First-principles data

Within DFT (r2SCAN), NbW (Pm-3m, cubic) is found to have a unit cell volume of 33.68 Å³ and a number of formula units Z of 1.

La5Ag4 (C2/m, monoclinic) was studied in PET-OMat-S (machine-learned potential), where its unit cell volume equals 544.8 Å³ and its number of atoms in the cell equals 18.

RhCo2Pt (I-4m2, tetragonal) was studied in SevenNet-0 (machine-learned potential), where its cell volume V (Z = 2) equals 104.5 Å³ and its volume per atom equals 13.06 Å³.

Cs2HgSiSe4 (I-42m, tetragonal) was studied in PET-OMat-S (machine-learned potential), where its conventional cell volume (Z = 2) equals 547.6 Å³ and its volume per atom equals 34.23 Å³.

Within DFT (r2SCAN), CaV4O11 (C2/m) is found to have a unit-cell volume of 453.4 Å³, a number of atoms in the cell of 32 and a volume per atom of 14.17 Å³.

Li2YbSn (Fm-3m, cubic) was studied in DFT (r2SCAN), where its cell volume equals 321.4 Å³ and its number of formula units Z equals 4.

CoTaTe2 (P21/c, monoclinic) was studied in r2SCAN+rVV10, where its cell volume V (Z = 4) equals 365.4 Å³.

Within PET-OMat-S (machine-learned potential), HfZrW2N4O4 (Cm, monoclinic) is found to have a conventional cell volume of 340.7 Å³ and a number of formula units Z of 2.

La6Mn2InGaS14 (P3) was studied in DFT (r2SCAN) (remark: not the ground state), where its volume of the conventional unit cell (24 atoms) equals 566.5 Å³.

Ga2Al5Sb7 (R3m, rhombohedral) was studied in DFT-PBEsol, where its unit cell volume (hexagonal axes) equals 1223 Å³ and its number of atoms in the cell equals 42.

Tl16Hg7WTe16 (Cm, monoclinic) was studied in r2SCAN+rVV10, where its unit cell volume equals 2664 Å³ and its number of formula units Z equals 2.

Cu2CdSnTe4 (I-42m, tetragonal) was studied in SevenNet-l3i5 (machine-learned potential), where its conventional cell volume equals 498.2 Å³ and its number of formula units Z equals 2.

Co2PdNiGe8 (C2, monoclinic) was studied in PET-OMat-S (machine-learned potential), where its cell volume V (24 atoms) equals 373.5 Å³.

NaCuHgSiS4 (I-4, tetragonal) was studied in DFT-PBEsol, where its conventional cell volume equals 337.8 Å³ and its number of formula units Z equals 2.

BAlAsSb (P3m1) was studied in PET-MAD-S 1.6 (machine-learned potential), where its cell volume V (4 atoms) equals 82.89 Å³.

LaPd2As2 (I4/mmm, tetragonal) was studied in PBE0, where its unit-cell volume (10 atoms) equals 193.6 Å³.